DFT results

Q: What does r2SCAN meta-GGA give for InCrS₃ (R3̄, no. 148) (temperature: 300)?
A: The relative weight of four-phonon processes in the scattering of heat-conducting phonons at 300 K (r2SCAN Boltzmann transport) is 5.9 % and the mean free path above which phonons carry half of the heat at 300 K (Boltzmann transport, r²SCAN) is 93.8 nm.

Q: What does r2SCAN+rVV10 give for Tl₂In₂Ga₂Te₉ (P4̄, no. 81) (temperature: 300)?
A: The relative weight of four-phonon processes in the scattering of heat-conducting phonons at 300 K (r2SCAN Boltzmann transport) is 27.7 % and the mean free path above which phonons carry half of the heat at 300 K (Boltzmann transport, r²SCAN) is 3.9 nm.

Q: What does r2SCAN meta-GGA give for TiTaRu₄AlSi (R3m, no. 160) (temperature: 300)?
A: The relative weight of four-phonon processes in the scattering of heat-conducting phonons at 300 K (r2SCAN Boltzmann transport) is 2.4 % and the mean free path above which phonons carry half of the heat at 300 K (Boltzmann transport, r²SCAN) is 43.2 nm.